crystal	space group	method	result
Ba2ZnAsP	Pmmn	r2SCAN+rVV10	electron effective mass along a 0.26 mₑ; effective mass of electrons along the crystallographic c axis 0.68 mₑ; effective mass of electrons along the crystallographic b axis 0.69 mₑ
CeNpO2Te	I4mm	r2SCAN meta-GGA	effective mass of conduction electrons within the a–b plane 2.5 mₑ; effective mass of electrons along the crystallographic c axis 18 mₑ
Ag2 S1 Se2 Te1	Cc, #9	r2SCAN+rVV10	conduction-band effective mass at 4° from [101] 0.24 mₑ; effective mass of electrons along the crystallographic b axis 0.56 mₑ; conduction-band effective mass at 6° from [10−1] 1.4 mₑ
C12H9BrN2	P-1, #2	r2SCAN+rVV10	m_e* at 16° from c 0.82 mₑ; m_e* at 16° from the (010) plane normal 3.8 mₑ
Pm6ReO12	R-3	r2SCAN meta-GGA	effective mass of conduction electrons within the a–b plane 9.0 mₑ; effective mass of electrons along the crystallographic c axis 6.2 mₑ
Cs1 Nd1 O12 P4	P2_1/c, #14	r2SCAN meta-GGA	m_e* at 6° from c 0.62 mₑ; effective mass of electrons along the crystallographic b axis 0.64 mₑ; conduction-band effective mass 6° off the bc-plane normal 0.68 mₑ
GeSi2Se6	C2/c	r2SCAN+rVV10	conduction-band effective mass 20° off the bc-plane normal 0.35 mₑ; effective mass of electrons along the crystallographic b axis 0.66 mₑ; m_e* at 20° from c 1.5 mₑ
C10H8O5	P-1, #2	r2SCAN+rVV10	electron m* at 7° relative to the a axis 3.3 mₑ; m_e* at 7° from b 10 mₑ